DFT results

Task: estimate the r2SCAN+U+rVV10 result for Sc2NiSbO6 in R-3, rhombohedral.
Answer: density 4.90 g/cm³ and energy above competing phases 84 meV/atom

Task: estimate the r2SCAN+U result for V2Tm2O7 in Fd-3m, cubic.
Answer: density 7.55 g/cm³ and energy above competing phases 33 meV/atom

Q: What does r2SCAN+rVV10 give for a-GeAsSe (atomic ratio Ge:As:Se = 29:38:33) (remark: a learned potential made the glass)?
A: The density is 4.753 g/cm³, the Young's modulus is 32.525 GPa, the mean coordination is 2.970, the mean bond length is 2.454 Å and the formation energy is -0.034 eV/atom.

Task: estimate the r2SCAN meta-GGA result for IrCu2Sr2O5 in I4/mmm, tetragonal.
Answer: density 7.46 g/cm³, energy above competing phases 81 meV/atom, cohesive energy 4.90 eV/atom and states at Fermi level 0.28 per eV per atom

Task: estimate the r2SCAN+rVV10 result for a-Si–La–Nb–Bi–O (14.8 at.% Si, 8.3 at.% La, 6.5 at.% Nb, 4.8 at.% Bi and 65.6 at.% O) (remark: a learned potential made the glass).
Answer: density 4.80 g/cm³

Task: estimate the r2SCAN+U result for V3Mg4O7 in R-3, rhombohedral.
Answer: density 4.46 g/cm³ and energy above competing phases 1 meV/atom

Task: estimate the r2SCAN meta-GGA result for GaPtTb in Pnma, orthorhombic.
Answer: density 12.05 g/cm³, energy above competing phases -65 meV/atom and states at Fermi level 0.50 per eV per atom

Q: What does a learned potential give for a-Si–La–Ta–O (15.4 at.% Si, 12.3 at.% La, 6.5 at.% Ta and 65.7 at.% O)?
A: The density is 4.938 g/cm³, the number density is 67.885 atoms/nm³ and the mean coordination of the cations is 5.521.

Task: estimate the r2SCAN meta-GGA result for Ge2MgSe2Te in Immm.
Answer: density 5.356 g/cm³, mean distance to the nearest neighbour 2.836 Å, lattice constant a 4.066 Å, lattice constant b 5.713 Å, lattice constant c 12.15 Å and mean distance from the Ge site to its 6 nearest neighbours 2.883 Å

Q: What does r2SCAN+rVV10 give for amorphous P5Te49Se46 (remark: a learned potential made the glass)?
A: The density is 5.06 g/cm³.

Q: What does r2SCAN meta-GGA give for Mn3SnC in Pm-3m?
A: The density is 7.17 g/cm³, the energy above competing phases is -27 meV/atom, the cohesive energy is 4.21 eV/atom and the states at Fermi level is 0.77 per eV per atom.

Task: estimate the r2SCAN meta-GGA result for ZrMg3O5 in C2/m, monoclinic (no spin).
Answer: density 4.00 g/cm³ and cohesive energy 5.86 eV/atom

Q: What does r2SCAN meta-GGA give for hexagonal tungsten silicide?
A: The density is 9.96 g/cm³, the energy above competing phases is 72 meV/atom and the cohesive energy is 6.01 eV/atom.
In experiments on it, the density is 10.12 g/cm³ (CrSi2 type (C40), X-ray density).

Task: estimate the r2SCAN+rVV10 result for amorphous Si68Li21Y11 oxide (remark: a learned potential made the glass).
Answer: density 2.71 g/cm³

Task: estimate the r2SCAN meta-GGA result for ScLaSr3N4 in P4mm, tetragonal.
Answer: density 4.75 g/cm³, energy above competing phases 235 meV/atom and cohesive energy 4.58 eV/atom

Q: What does r2SCAN meta-GGA give for Os6V2C in P-3m1, trigonal?
A: The density is 18.09 g/cm³, the energy above competing phases is 22 meV/atom, the cohesive energy is 7.50 eV/atom and the states at Fermi level is 0.54 per eV per atom.

Q: What does r2SCAN meta-GGA give for Os3Ta in Pm-3m, cubic?
A: The density is 20.94 g/cm³, the energy above competing phases is 45 meV/atom, the cohesive energy is 8.23 eV/atom and the states at Fermi level is 0.97 per eV per atom.

Task: estimate the r2SCAN meta-GGA result for ZrTa metallic glass (atomic ratio Zr:Ta = 63:37) (remark: a learned potential made the glass; some cells are partly ordered).
Answer: density 9.64 g/cm³

Q: What does r2SCAN meta-GGA give for MoSc2 in P21/m, monoclinic (no spin)?
A: The density is 4.98 g/cm³, the cohesive energy is 4.37 eV/atom and the states at Fermi level is 1.142 per eV per atom.

Task: estimate the r2SCAN meta-GGA result for ordered Mg0.5Zn0.5Se in P-4m2, tetragonal.
Answer: density 4.20 g/cm³, energy above competing phases 19 meV/atom and cohesive energy 3.20 eV/atom

Q: What does DFT (PBEsol) give for Ag2Cr in I4/mmm, tetragonal?
A: The density is 9.107 g/cm³, the mean distance to the nearest neighbour is 2.772 Å, the lattice constant a is 3.366 Å, the lattice constant c is 8.616 Å and the mean distance from the Ag site to its 10 nearest neighbours is 2.800 Å.

Task: estimate the r2SCANh result for TcIn23Sc7MgS48 in R3, rhombohedral.
Answer: density 4.41 g/cm³ and energy above competing phases 54 meV/atom

Task: estimate the r2SCAN+rVV10 result for a-GePTe (atomic ratio Ge:P:Te = 18:7:75) (remark: a learned potential made the glass).
Answer: density 5.36 g/cm³

Q: What does r2SCAN meta-GGA give for Al22GdSi6BO48 in Pm, monoclinic?
A: The density is 3.82 g/cm³ and the cohesive energy is 6.41 eV/atom.

Task: estimate the r2SCAN meta-GGA result for BCN in R-3m, rhombohedral.
Answer: density 2.12 g/cm³, energy above competing phases 4 meV/atom and states at Fermi level 0.00 per eV per atom
In the lab, BCN (hexagonal) shows a density of 2.237 g/cm³ (powder, X-ray density, sample 2 of 3, X-ray diffraction).

Q: What does r2SCAN meta-GGA give for ThY15O24 in R-3, rhombohedral?
A: The density is 5.35 g/cm³, the energy above competing phases is 27 meV/atom and the cohesive energy is 7.24 eV/atom.

Q: What does r2SCAN meta-GGA give for CuPd4Y2As3 in P-4m2, tetragonal?
A: The density is 8.20 g/cm³.

Q: What does r2SCAN+rVV10 give for amorphous Ge31Sb23Te30Se16 (remark: a learned potential made the glass)?
A: The density is 5.441 g/cm³, the Young's modulus is 25.779 GPa, the mean coordination is 2.920, the mean bond length is 2.690 Å and the formation energy is 0.012 eV/atom.

Task: estimate the r2SCAN+rVV10 result for a-Hf–Sc–O (21.7 at.% Hf, 13.9 at.% Sc and 64.3 at.% O) (remark: a learned potential made the glass).
Answer: density 7.425 g/cm³, Young's modulus 139.664 GPa, mean coordination of the cations 6.144, mean bond length 2.098 Å and formation energy -3.751 eV/atom

Q: What does r2SCAN+rVV10 give for a-Hf–Sc–O (19.5 at.% Hf, 16.6 at.% Sc and 63.9 at.% O) (remark: a learned potential made the glass)?
A: The density is 7.22 g/cm³.

Q: What does r2SCAN+rVV10 give for ordered ZnSe0.25S0.75 in P-43m, cubic?
A: The density is 4.51 g/cm³, the energy above competing phases is 8 meV/atom and the cohesive energy is 3.26 eV/atom.

Q: What does r2SCAN+rVV10 give for GaNaCs2P2 in Ibam, orthorhombic?
A: The density is 4.07 g/cm³ and the cohesive energy is 2.76 eV/atom.
In the lab, GaNaCs2P2 (phase not stated) shows a density of 4.01 g/cm³ (orthorhombic, X-ray density).